{"formula": "SiTe", "sg": "#186", "xc": "optB86b-vdW", "sliding barrier ΔE_slide (larger value if there are two inequivalent gaps) [meV/Å^2]": 59.86}